Simulation summary

Q: What does PET-OMAD-S (machine-learned potential) give for TaLaO<sub>4</sub> [Pbca, no. 61] (-1.2% (001) biaxial strain) (remark: doubtful)?
A: The E(ε) − E(0) is 4.239 meV atom⁻¹ and the mean in-plane stress σ<sub>∥</sub> (positive = tensile) is -4.184 GPa.

Task: estimate the r2SCAN meta-GGA result for In<sub>2</sub>Pt<sub>9</sub>Ta [P4/mmm, no. 123].
Answer: CIELAB lightness 84, a* (CIELAB colour) -4, b* coordinate in CIELAB colour space 2 and CIELAB chroma C* 4

Task: estimate the HSE06 hybrid DFT result for the (001) surface of BaGeS3 [P21/c] (ending in BaS over S, from the bulk band edges).
Answer: surface electron affinity 2.13 eV

Task: estimate the HSE06 hybrid DFT result for the (010) surface of V2Te9 [C2/c] (ending in 3 Te over 2 Te, from the bulk band edges).
Answer: surface electron affinity 4.22 eV